Computed values

r²SCAN gives NiCoSi<sub>4</sub> [R-3m] a quadrupole coupling size (Ni) of 3.34 MHz and a highest NQR line (Ni) of 1.67 MHz. r²SCAN gives Co<sub>3</sub>CrZr<sub>2</sub> [R-3m] a quadrupole coupling size (Cr) of 11.1 MHz, a highest NQR line (Cr) of 5.53 MHz, a field gradient Vzz (Co) of -5.84 ×10²¹ V/m², a field gradient's asymmetry (Co) of 0.06, a quadrupole coupling size (Co) of 59.3 MHz and a highest NQR line (Co) of 12.7 MHz. r²SCAN gives MoWBiNaO<sub>8</sub> [I-4] a quadrupole coupling size (Bi) of 23.4 MHz, a highest NQR line (Bi) of 3.89 MHz, a field gradient Vzz (W) of 5.81 ×10²¹ V/m², a field gradient's asymmetry (W) of 0.00, a field gradient Vzz (Mo) of 9.78 ×10²¹ V/m² and a field gradient's asymmetry (Mo) of 0.00. r²SCAN+rVV10 predicts that GaCs<sub>2</sub>BSe<sub>4</sub> [C2] has a quadrupole coupling size (B) of 0.099 MHz and a highest NQR line (B) of 0.050 MHz. r²SCAN gives Rh<sub>9</sub>LaBa<sub>2</sub> [R-3m] a quadrupole coupling size (La) of 57.8 MHz and a highest NQR line (La) of 12.4 MHz. r²SCAN+U predicts that CsNaNpF6 [P-31c] has a quadrupole coupling size (Na) of 0.453 MHz, a highest NQR line (Na) of 0.226 MHz, a field gradient Vzz (F) of 2.79 ×10²¹ V/m² and a field gradient's asymmetry (F) of 0.14. r²SCAN gives NiAsSe [Pca2<sub>1</sub>] a quadrupole coupling size (As) of 138 MHz, a highest NQR line (As) of 69.2 MHz, a field gradient Vzz (Se) of 12.2 ×10²¹ V/m² and a field gradient's asymmetry (Se) of 0.21. r²SCAN gives BaPt2InSn [P21/m] a quadrupole coupling size (In) of 38.1 MHz, a highest NQR line (In) of 6.29 MHz, a field gradient Vzz (Sn) of 6.10 ×10²¹ V/m² and a field gradient's asymmetry (Sn) of 0.82. r²SCAN+U predicts that cesium hexabromouranate(IV) [Fm-3m] has a quadrupole coupling size (Br) of 42.3 MHz and a highest NQR line (Br) of 21.2 MHz. r²SCAN gives gadolinium scandate [R-3c] a quadrupole coupling size (Sc) of 10.2 MHz, a highest NQR line (Sc) of 2.20 MHz, a field gradient Vzz (O) of 2.90 ×10²¹ V/m², a field gradient's asymmetry (O) of 0.35, a quadrupole coupling size (O) of 1.79 MHz and a highest NQR line (O) of 0.526 MHz. r²SCAN predicts that ZnNaCsH<sub>4</sub> [P2<sub>1</sub>/m] has a quadrupole coupling size (Na) of 1.08 MHz, a highest NQR line (Na) of 0.585 MHz, a field gradient Vzz (Zn) of -0.91 ×10²¹ V/m², a field gradient's asymmetry (Zn) of 0.60, a quadrupole coupling size (Zn) of 2.69 MHz and a highest NQR line (Zn) of 0.762 MHz. r²SCAN predicts that Zn<sub>4</sub>RuLa [Cmmm] has a quadrupole coupling size (Ru) of 203 MHz and a highest NQR line (Ru) of 58.6 MHz. r²SCAN+rVV10 gives BiRbCs<sub>2</sub>Cl<sub>6</sub> [P2<sub>1</sub>/c] a quadrupole coupling size (Rb) of 4.63 MHz, a highest NQR line (Rb) of 2.40 MHz, a field gradient Vzz (Bi) of 1.88 ×10²¹ V/m², a field gradient's asymmetry (Bi) of 0.83, a quadrupole coupling size (Bi) of 19.2 MHz and a highest NQR line (Bi) of 3.01 MHz. r²SCAN gives FeNi2ZnN [P4/mmm] a quadrupole coupling size (N) of 0.568 MHz and a highest NQR line (N) of 0.426 MHz. r²SCAN predicts that AcLa<sub>2</sub>O<sub>4</sub>Br [P4/mmm] has a quadrupole coupling size (Br) of 44.3 MHz and a highest NQR line (Br) of 22.1 MHz. r²SCAN+U predicts that MgTiO<sub>4</sub>B [P2<sub>1</sub>/c] has a quadrupole coupling size (Ti) of 31.1 MHz, a highest NQR line (Ti) of 6.59 MHz, a field gradient Vzz (B) of 2.84 ×10²¹ V/m², a field gradient's asymmetry (B) of 0.32, a quadrupole coupling size (B) of 2.79 MHz and a highest NQR line (B) of 1.42 MHz.